Calculated properties

LiZn2ScO4 (I-4, tetragonal) by DFT-PBEsol → calculated band-gap energy 2.79 eV
(100)-oriented L21 Au2ZrIn surface, ZrIn termination above 2 Au by DFT-r2SCAN → workfunction 3.80 eV
Ca2YGaO (P4/mmm, tetragonal) by DFT-r2SCAN → elastic stiffness C11 139 GPa, elastic stiffness C12 27.6 GPa, elastic stiffness C13 37.2 GPa, elastic stiffness C33 145 GPa, elastic stiffness C44 63.3 GPa, elastic stiffness C66 51.2 GPa
Cs3GaS3 (C2/m, monoclinic) by DD-r2SCANH with spin-orbit coupling → calculated band-gap energy 4.79 eV
BaMg5As4 (P-3m1, trigonal), O_{As}, site 2d at 1/3 2/3 0.39 by DFT-HSE06 → (0/1+) donor level above the valence band 1.37 eV, (0/1+) donor level below the conduction band 0.02 eV
wolframite-type MgWO4 (P2/c) by revTPSS → C33 280 GPa, C44 74.1 GPa, C66 45.2 GPa
NbRhCu (I4mm, tetragonal) by DFT-r2SCAN → wavelength of the dip in R(λ) 400 nm, reflectance at the dip 51 %
AgCuCdSiSe4 (I-4, tetragonal), P_{Si} by r2SCAN with HSE06 band edges → luminescence band width at 300 K for capture of a hole by the defect with charge 0 0.29 eV
BaNiPdSb2 (I-4m2, tetragonal) by DFT-r2SCAN → DOS at E_F with SOC 0.47 per eV per atom
Ba3Al3P5 (R-3c, rhombohedral) by r2SCAN+rVV10 → per-atom electron population of the occupied Ba(5p) states 6.0, centroid of the occupied Ba 5p PDOS (E_VBM = 0) -13.13 eV, per-atom electron population of the occupied Al(3p) states 1.9, per-atom electron population of the occupied P(3p) states 4.4, centroid of the occupied P 3p PDOS (E_VBM = 0) -2.03 eV
Ba3InSe4Br (I4/mcm), F on Se's site by r2SCAN+rVV10 with HSE06 band edges (remark: further charges may be stable) → (1-/1+) transition level above the valence band 1.85 eV, (1-/1+) transition level below the conduction band 1.30 eV
D023 TiAl3 by DFT-r2SCAN → elastic stiffness C11 228 GPa, elastic stiffness C12 74.0 GPa, elastic stiffness C13 52.1 GPa, elastic stiffness C33 231 GPa, elastic stiffness C44 94.8 GPa, elastic stiffness C66 115 GPa